Calculations on TaNbCo3Ni3 (Amm2) with r2SCAN (remark: another spin order may be lower) yield a magnetic moment per formula unit of 2.07 μB.
With PBEsol, we obtain for AcCuO3 (Pm-3m, cubic) a magnetic moment per formula unit of 0.00 μB.
With r2SCAN, we obtain for Ti$_2$MoSb (P4/mmm, tetragonal) a magnetic moment per formula unit of 0.30 μB.
With r2SCAN+rVV10, we obtain for PbPtF$_4$ (I4/mcm, tetragonal) a magnetic moment per formula unit of 0.00 μB.
Calculations on Ce$_2$CN$_2$O$_2$ (P-3m1, trigonal) with PBEsol+SOC (remark: other calculations of this phase find no net moment) yield a magnetic moment per formula unit of 1.89 μB.
Calculations on Ba$_3$Ti$_2$S$_6$ (I4/mmm, tetragonal) with optB88-vdW (remark: other calculations of this phase find no net moment) yield a magnetic moment per formula unit of 0.82 μB.
With r2SCANh, we obtain for rhombohedral LaAlO3 (R-3c) a magnetic moment per formula unit of 0.00 μB.
Calculations on CaIr$_2$Ge$_2$ (I4/mmm, tetragonal) with r2SCAN yield a magnetic moment per formula unit of 0.00 μB.